First-principles data

Formula, Space group, Theory, Remark, Energy of mixing from Mo3S3Se2Te and Re3S3Se2Te in the Cm structure [meV/atom]
ReMo2S3Se2Te, Cm, rVV10, doubtful: the cell and its end members may not have kept one structure, 24.34